First-principles data

MACE-MPA-0 (machine-learned potential) run on InGaS2 [P2_1/m, monoclinic] finished: unit cell volume = 246.0 Å³, number of formula units Z = 2
DFT-r2SCAN run on Sc6TiV3Ag2 [I4mm, tetragonal] (remark: not the ground state; doubtful) finished: cell volume V (Z = 2) = 478.1 Å³
DFT-PBEsol run on AlGaAs2 [P3m1] finished: conventional cell volume = 90.99 Å³, number of formula units Z = 1, volume per atom = 22.75 Å³
DFT-HSE06 run on In2MnMgF6 [Fm-3m, cubic] finished: unit cell volume (Z = 4) = 584.6 Å³
MACE-MPA-0 (machine-learned potential) run on Nb6MoNi5 [Immm] finished: volume of the conventional unit cell = 361.9 Å³, number of atoms in the cell = 24
DFT-r2SCAN run on KRh2As2 [I4/mmm, tetragonal] finished: cell volume (10 atoms) = 214.5 Å³
DFT-r2SCAN run on Ca3LaMg4 [P4/mmm, tetragonal] finished: cell volume V (8 atoms) = 252.1 Å³
DFT-HSE06 run on LiMn11Ge11O32(CO4) [P1, triclinic] finished: unit cell volume (60 atoms) = 700.8 Å³, volume per atom = 11.68 Å³
DFT-r2SCAN run on MgSiF6 [Fm-3m, cubic] finished: cell volume (Z = 4) = 391.4 Å³
DFT-r2SCAN run on Ruddlesden–Popper Cs2PbCl2I2 finished: unit cell volume = 622.4 Å³, number of atoms in the cell = 14, volume per atom = 44.46 Å³
DFT-r2SCAN run on Cs3LaF6 [C2/m, monoclinic] finished: unit cell volume (Z = 2) = 512.2 Å³
DFT (LDA) run on ZrSSe [P3m1, trigonal] finished: conventional cell volume = 66.88 Å³, number of atoms in the cell = 3
rVV10 run on ordered CrSe1.25S0.75 [Cm, monoclinic] finished: cell volume = 448.6 Å³, number of atoms in the cell = 24, volume per atom = 18.69 Å³
DFT-r2SCAN run on MgIn2Al [I-4m2, tetragonal] finished: conventional cell volume = 175.4 Å³, number of formula units Z = 2
DFT-r2SCAN run on Rb3Cr3Se5S [Cm] finished: volume of the unit cell (24 atoms) = 583.7 Å³, volume per atom = 24.32 Å³
DFT-r2SCAN run on GdSi [Pnma, orthorhombic] finished: cell volume V (8 atoms) = 178.4 Å³, volume per atom = 22.30 Å³
DFT-PBEsol run on InMnVBr6 [P312] finished: conventional cell volume = 261.6 Å³, number of atoms in the cell = 9, volume per atom = 29.07 Å³
rVV10 run on Si6H12N3OP [R3m, rhombohedral] finished: unit cell volume (hexagonal axes, Z = 3) = 851.0 Å³, volume per atom = 12.33 Å³
DFT-r2SCAN run on Pt3Au2Ga8 [Cmmm, orthorhombic] finished: unit-cell volume = 452.7 Å³, number of formula units Z = 2, volume per atom = 17.41 Å³
SevenNet-l3i5 (machine-learned potential) run on PdNiSi [P4/nmm, tetragonal] finished: unit-cell volume (6 atoms) = 77.46 Å³
PET-OMat-S (machine-learned potential) run on VIrPb [F-43m, cubic] finished: unit cell volume (12 atoms) = 237.2 Å³
SOGGA run on ScFeCo2C [P4/mmm, tetragonal] finished: unit cell volume (5 atoms) = 53.13 Å³
DFT-r2SCAN run on Co3P [P4/nmm, tetragonal] finished: unit-cell volume = 354.9 Å³, number of formula units Z = 8
DFT-r2SCAN run on Ra2PbTeO6 [Fm-3m] finished: unit cell volume = 670.8 Å³, number of atoms in the cell = 40